Nb5Ga13 in Cmmm
functional: r²SCAN+SOC
remark: The undoped crystal's own electrons and holes change the coefficient by 10 μV/K or more up to 10²¹ per cm³ at 300 K, up to 10²¹ at 600 K and up to 10²¹ at 900 K, and the second set's often at heavier doping and lower temperature too. Those values hang on the overlap, and on giving electrons and holes the same relaxation time. HSE06 gives these bands no gap
σ/τ at zero doping and T = 300 K: 160 ×10¹⁸ per Ω m s
σ/τ at zero doping and T = 600 K: 160 ×10¹⁸ per Ω m s
σ/τ at zero doping and T = 900 K: 150 ×10¹⁸ per Ω m s